Simulation summary

| compound | space group | method | remark | result |
|---|---|---|---|---|
| Nb4HfBa3O15 | P4bm | r2SCAN | - | average atomic basin volume of barium from Bader analysis 22.7 Å3; average atomic basin volume of hafnium from Bader analysis 9.8 Å3; average atomic basin volume of niobium from Bader analysis 9.1 Å3; average atomic basin volume of oxygen from Bader analysis 14.1 Å3 |
| PbHfO3/PbZr0.25Ti0.75O3 on KNbO3(001) | - | a dielectric-dependent hybrid + SOC | this method failed a lab check: barrier for electrons | conduction band offset Ec(PbZr0.25Ti0.75O3) − Ec(PbHfO3) -0.405 eV |